Compound  Functional  Remark  Result
Pd(001) on top of Y2Si2O7(111)  r2SCAN+rVV10  this method failed a lab check: a work of adhesion's change between two substrates  interface separation energy 1.02 J m-2; Wad (capped at 2γ_metal) 1.02 J m-2; θc 121 deg
F-43m AlSb(110) grown on Pnma BaCu2Se2(001)  r2SCAN+rVV10  -  work of separation per unit area 1.00 J m-2; minimum interfacial distance 2.44 Å; interface dipole -0.371 eV
Cu(001) on top of B2O3(01−11)  r2SCAN+rVV10  this method failed a lab check: a work of adhesion's change between two substrates  interface separation energy 0.34 J m-2; Wad (capped at 2γ_metal) 0.34 J m-2; θc 146 deg
R-3m Ba3Nb2O8(01-12) grown on P4/nmm ThOTe(001)  r2SCAN+rVV10  -  work of separation per unit area 0.57 J m-2; minimum interfacial distance 2.26 Å; interface dipole -1.75 eV
F-43m SiGe(110) on Pm-3m KNiF3(110)  r2SCAN+rVV10  -  work of separation per unit area 1.29 J m-2; minimum interfacial distance 1.73 Å; interface dipole 0.51 eV
C2/m MgV2O6(001) on Fd-3m Si(110)  r2SCAN+rVV10  -  work of separation per unit area 0.80 J m-2; minimum interfacial distance 1.73 Å; interface dipole -0.24 eV
C2/m Ga2O3(100) grown on I-42d ZnSiAs2(101)  r2SCAN+rVV10  -  work of separation per unit area 0.40 J m-2; minimum interfacial distance 1.97 Å; interface dipole 0.18 eV
P42/nmc HfO2(101) grown on Pmc21 AlInN2(010) [wurtzite (10-10)], lattice match 2  r2SCAN+rVV10  -  work of separation per unit area 1.61 J m-2; minimum interfacial distance 2.14 Å; interface dipole 0.749 eV